HSE06 predicts that a Ba monovacancy (V_Ba) in TaBa3NaO6 in R-3c has an ε(2+/+) − E_v of 0.12 eV and an E_c − ε(2+/+) of 4.80 eV.
DD-RSH-CAM predicts that K on Ba's site in BaBPO5 in P3221 (remark: further charges may be stable) has an ε(0/-) − E_v of 2.16 eV and an E_c − ε(0/-) of 7.82 eV.